inverse spinel NiFe2O4 (space group Imma)
functional: r2SCAN+U, from the elastic constants
longitudinal sound speed of a polycrystal: 7.49 km/s
shear sound speed of a polycrystal: 3.77 km/s
Debye temperature from the elastic constants: 574 K
experimental value: NiFe2O4 (spinel, Fd-3m): longitudinal speed of sound = 7.23 km/s (polycrystal), transverse speed of sound = 3.66 km/s (polycrystal)

LaAuIn<sub>6</sub> (space group P4/mmm)
functional: r2SCAN
unscreened plasma energy of free electrons: 4.15 eV
least unscreened plasma energy over polarisations: 3.17 eV
lowest plasmon: 11.18 eV
plasmonic quality −ε1/ε2 at 633 nm: 0.21
sunlight absorbed by an opaque piece: 33 %
daylight through a 10 nm film: 15 %

BaV<sub>2</sub>TeO<sub>8</sub> (space group P2<sub>1</sub>/c), self-localized hole
functional: r2SCAN
trapping energy: 0.61 eV
level above valence band: 1.61 eV
distortion energy: 1.00 eV
hopping barrier: 0.61 eV

Ag<sub>7</sub>Sn (space group Fm-3m)
functional: r2SCAN
states at Fermi level with spin-orbit coupling: 0.21 per eV per atom

Ir2NbGa (space group P4/mmm)
functional: r2SCAN
mean Bader basin volume (Ir): 18.4 Å³
mean Bader basin volume (Nb): 12.5 Å³
mean Bader basin volume (Ga): 9.8 Å³

zirconium tin carbide MAX phase
functional: r2SCAN+D4
isotropic shear modulus: 88.2 GPa
isotropic Young's modulus: 218 GPa
isotropic Poisson's ratio: 0.238
elastic constant C11: 244 GPa
elastic constant C12: 69.2 GPa
elastic constant C13: 93.9 GPa
experimental value: Young's modulus = 178 GPa (211 MAX phase)

Pd<sub>8</sub>InGa<sub>2</sub> (space group C2/m)
functional: r2SCAN
mean interband ε2 from 800 to 2500 nm: 33

Sr<sub>5</sub>Zn<sub>3</sub> (space group P4/mmm)
functional: r2SCAN
phonon energy below which half of the resistivity at 77 K lies: 9.0 meV

Sm2Ir3PdSi4 (space group P-4m2)
functional: HSEsol
net moment: 1.05 μB per atom

film of orthorhombic Cu<sub>2</sub>SnTe<sub>3</sub>(101) on hexagonal Ho(0001)
functional: r2SCAN+rVV10
work of separation: 2.49 J/m²
shortest distance across: 2.66 Å
contact potential: 1.09 eV

MnSnSb<sub>2</sub>O<sub>8</sub> (space group Cmmm)
functional: r2SCAN+U
remark: without LO-TO splitting
top optical phonon: 758 cm⁻¹

LiCr2N3 (space group Cmcm)
functional: r2SCAN
largest spin moment within a sphere: 1.59 μB
best other order less best altermagnet: -130 meV per magnetic atom

Fm-3m MgO(100) on Im-3m Ta(100)
functional: r2SCAN+rVV10
remark: this method missed its lab check
static permittivity of the film along the normal: 9.81

Cu<sub>5</sub>AlP (space group P4/mmm), Te<sub>P</sub>, 1 in 4
functional: r2SCAN
lattice constant a: 3.806 Å
lattice constant c: 6.425 Å
mean distance from the doped site to its 8 nearest neighbours: 2.544 Å
change in volume per atom: 4.682 %

AgC<sub>4</sub>N<sub>3</sub> (silver tricyanomethanide) (space group Ima2), two-dimensional structure, 2 layers
functional: HLE16
surface electron affinity: 4.05 eV

AlN(0001) contacted by W<sub>2</sub>B
functional: r2SCAN with HSE06 band edges
remark: this method failed its lab check
electron barrier: 2.31 eV
hole barrier: 3.30 eV

SrAl4O7 (space group Pmn21)
functional: r2SCAN
elastic constant (C11): 115 GPa
elastic constant (C12): 19.2 GPa
elastic constant (C13): 11.6 GPa
elastic constant (C22): 96.7 GPa
elastic constant (C23): 8.2 GPa
elastic constant (C33): 104 GPa

FrMn<sub>2</sub>P<sub>6</sub>O<sub>18</sub> (space group C2/m)
functional: HSE06
calculated band gap: 0.00 eV

hexagonal Gd2O3 (space group P-3m1), +1.5% biaxial strain in the (10-10) plane
functional: optB86b-vdW+U+SOC
net moment: 2.78 μB per atom

ScZr<sub>2</sub>Ru<sub>4</sub>Ga (space group R-3m)
functional: r2SCAN
bulk modulus: 187 GPa

RbTl<sub>2</sub>ReF<sub>8</sub> (space group P2/m)
functional: r2SCAN
energy above hull: 72 meV/atom
cohesive energy: 3.96 eV/atom
density: 5.54 g/cm³
formation energy with spin-orbit coupling: -2.304 eV/atom

YAg2SnSe4 (space group P2/m)
functional: r2SCAN
plasma frequency: 3.17 eV
rms Fermi velocity: 7.52 ×10⁵ m/s
resistivity times mean free path: 37.7 ×10⁻¹⁶ Ω m²
lowest plasma frequency: 2.58 eV
highest plasma frequency: 3.68 eV
resistivity times mean free path along best axis: 28.9 ×10⁻¹⁶ Ω m²

Li<sub>2</sub>PtO<sub>3</sub> (lithium platinate) (space group C2/m), valence-band holes
functional: HSE06 + spin-orbit coupling
Seebeck coefficient at 900 K (doping 1e+18 per cm³): 856 μV/K
Seebeck coefficient at 900 K (doping 1e+19 per cm³): 657 μV/K
Seebeck coefficient at 900 K (doping 1e+20 per cm³): 459 μV/K
Seebeck coefficient at 900 K (doping 1e+21 per cm³): 258 μV/K

Ba2Pd2Al (space group C2/c)
functional: r2SCAN
volume: 27.2 Å³ per atom